Calculations on Al2As2Ga3N3 [No. 5] with HSE06 yield a unit cell volume (20 atoms) of 293.0 Å³.
Calculations on In2MgSe4 [No. 82] with PET-MAD-S 1.6 (machine-learned potential) yield a unit cell volume of 403.4 Å³, a number of formula units Z of 2 and a volume per atom of 28.81 Å³.
Calculations on AlNiRhZn [No. 216] with r2SCAN yield a unit cell volume (Z = 4) of 200.3 Å³.
With r2SCAN, we obtain for GaTiF7 [P3121] a unit cell volume of 752.8 Å³, a number of formula units Z of 6 and a volume per atom of 13.94 Å³.
Calculations on H4KRb3 [No. 221] with HSE06 yield a unit cell volume of 210.2 Å³, a number of formula units Z of 1 and a volume per atom of 26.27 Å³.
Calculations on GeO5PbTi [No. 15] with r2SCAN yield a unit cell volume (32 atoms) of 417.6 Å³ and a volume per atom of 13.05 Å³.
With PET-MAD-S 1.6 (machine-learned potential), we obtain for InAl5P4Bi2 [P3m1] a unit cell volume of 295.3 Å³ and a number of formula units Z of 1.
With PBE+D3(BJ), we obtain for ZrSe2 [P-3m1] a unit cell volume (Z = 1) of 72.95 Å³.